At the PET-OMAD-S (machine-learned potential) level, Li2BaGeSe2S2 (Fmm2) shows a softest optical mode frequency at q = 0 (negative if unstable) of 64.87 1/cm.

According to DFT-r2SCAN, a B6Be4H27Li(100) slab (P-4, no. 81) (remark: perhaps lowered by a distortion) has a γ_surf of 0.06 J/m2.

According to DFT-r2SCAN, Au3Cu7 (C2/m, no. 12) has a ΔE_f of -0.04 eV per atom.

According to r²SCAN+U, Ba2FeO6Sb (Fm-3m, no. 225) (at 300 K) has an ω at 50% κ_ph accumulation (100 nm grains) of 94 1/cm and an ω at 90% κ_ph accumulation (100 nm grains) of 276 1/cm.

According to r²SCAN+U, AgBa4Mo5O20 (I41/a, no. 88) (remark: the magnetic order is undecided) has a largest local moment of 0.46 Bohr magnetons, a magnetisation μ_0M of 0.02 T and an energy gain of the FM state over the most stable alternative spin configuration of 0.0 meV per magnetic atom.

According to DFT-r2SCAN, FeIrTiZn (I-4m2, no. 119) has an atomic volume of 13.8 Å3/atom.

According to r²SCAN+rVV10, Au2PuRbSb2 (P-3m1, no. 164) has a N(E_F) of 0.080 per eV per atom.

At the DFT-r2SCAN level, Eu2TiSbO7 (Ima2) shows an abs(m_spin) on Eu (SOC) of 6.25 Bohr magnetons and a net spin moment μ_S from a spin-orbit calculation of 12.95 μB per formula unit.